First-principles data

Q: What does r²SCAN with HSE06 band edges give for La on the Sr site in hexagonal Sr3SbBO3 (space group P63/mmc, No. 194) (2b (0 0 0.25), allowed μi giving the lowest defect E_form) (remark: further charges may be stable)?
A: The ΔHf (EF = E_VBM + Eg/2) is 0.27 eV.

Task: estimate the r²SCAN with HSE06 band edges result for B on In's site in RuIn3 (space group P42/mnm) (site 4c at 0 0.5 0, in the growth that favours it most).
Answer: ΔHf (EF = E_VBM + Eg/2) 2.04 eV

Task: estimate the r²SCAN+rVV10 with HSE06 band edges result for interstitial Pd in 2H-MoS2 (space group P63/mmc) (in the growth that favours it most) (remark: further charges may be stable).
Answer: ΔHf (EF = E_VBM + Eg/2) 1.20 eV

Task: estimate the r²SCAN+rVV10 with HSE06 band edges result for an Er-on-Mg antisite in spinel MgEr2Se4 (at the allowed chemical potentials that minimize its formation energy).
Answer: ΔHf (EF = E_VBM + Eg/2) -0.15 eV